Computed values

When Mn5Ti3GeO18 in Cm is calculated with r2SCAN meta-GGA, the magnetic moment is 0.00 μB per formula unit.

We ran r2SCAN meta-GGA on Al3Zn in Pm-3m and found that its magnetic moment is 0.00 μB per formula unit.

We ran r2SCAN+U on FeF4 in I41/amd and found that its magnetic moment is 0.00 μB per formula unit.

When CrCuGa2Rh4 in P4/mmm is calculated with r2SCAN meta-GGA, the magnetic moment is 0.00 μB per formula unit.

We ran r2SCAN meta-GGA on ScAu2 in I4/mmm and found that its magnetic moment is 0.00 μB per formula unit.

We ran r2SCAN meta-GGA on ScSi2Zr2 in P4/mbm and found that its magnetic moment is 0.82 μB per formula unit.

When AuIO2Sr2 in R-3m is calculated with r2SCAN+rVV10, the magnetic moment is 0.00 μB per formula unit.

We ran r2SCAN meta-GGA on AgO in P21/c and found that its magnetic moment is 0.00 μB per formula unit.

When CoNiPt10 in P2/m is calculated with HSE06 hybrid DFT (remark: not the ground state), the magnetic moment is 6.21 μB per formula unit.

We ran DFT (PBEsol) on CoPdCu2N in P4/mmm (remark: another spin order may be lower) and found that its magnetic moment is 1.41 μB per formula unit.

When Co2Ga3 in P-3m1 is calculated with r2SCAN meta-GGA (remark: the magnetic order is undecided), the magnetic moment is 1.31 μB per formula unit.

We ran r2SCAN meta-GGA on Ba2O6TaTl in R-3 and found that its magnetic moment is 0.00 μB per formula unit.

When TiNiSi-type CoMnSi is calculated with r2SCAN meta-GGA, the magnetic moment is 4.0 μB per formula unit.

We ran DFT (PBE) on CaPtGe in Pnma and found that its magnetic moment is 0.00 μB per formula unit.

When AsBi2Te2Tl in P-3m1 is calculated with r2SCAN+rVV10, the magnetic moment is 0.00 μB per formula unit.

We ran r2SCAN meta-GGA on MgFeTa4O12 in Cmmm and found that its magnetic moment is 0.00 μB per formula unit.

We ran r2SCAN+U on Fe11O20Zn4 in I41/a and found that its magnetic moment is 0.00 μB per formula unit.

We ran r2SCAN meta-GGA on Mn2Si in I4/mmm and found that its magnetic moment is 0.00 μB per formula unit.

When CdEuGeSe4 in Ama2 is calculated with rVV10 (remark: in its own antiferromagnetic order), the magnetic moment is 0.00 μB per formula unit.

When CoIr4 in I4/m is calculated with BEEF-vdW (remark: other calculations of this phase find no net moment), the magnetic moment is 1.84 μB per formula unit.

We ran r2SCAN meta-GGA on Cu4HfSi2 in P42/mnm and found that its magnetic moment is 0.00 μB per formula unit.

When KNaPuCl6 in Cm is calculated with LDA+U (remark: another spin order may be lower), the magnetic moment is 4.00 μB per formula unit.

We ran HSE06 hybrid DFT on Ca4SSb2 in I-42d and found that its magnetic moment is 0.00 μB per formula unit.

We ran r2SCAN meta-GGA on layered alpha-AlLiO2 and found that its magnetic moment is 0.00 μB per formula unit.